Simulation summary

| Compound | Space group | System | Functional | Remark | Conduction-band effective mass [m_e] |
|---|---|---|---|---|---|
| Ba2Sr5B4S13 | C2/c | - | r²SCAN | - | 4.00 |
| Ra2ScBiO6 | Fm-3m | - | GGA-PBEsol | doubtful | 0.35 |
| BaSr2O3 | C2/c | - | r²SCAN | doubtful | 0.52 |
| MnCrNbO6 | P42nm | - | r²SCAN+U | - | 1.60 |
| YAlCl6 | C2 | (001) biaxial strain, ε = -1% | r²SCAN+D3(BJ) | - | 1.15 |
| K2(ClF4)(HF2) | P-1 | - | r²SCAN | - | 15.00 |
| Rb2LaReN4 | I-4 | - | GGA-PBEsol | - | 0.66 |
| RbKCo2Br8 | P1 | - | r²SCAN+U+rVV10 | - | 28.00 |
| C5H8N10 | P2_1 | - | r²SCAN+rVV10 | - | 18.00 |
| Fe2(OH)3Cl | C2/m | - | r²SCAN+U | - | 0.46 |
| CsOsF6 | R-3m | under uniaxial strain of +0.5% in the [1-100] direction | HSE | doubtful | 6.13 |
| RbNa2SnF8 | P2/m | - | r²SCAN | - | 30.00 |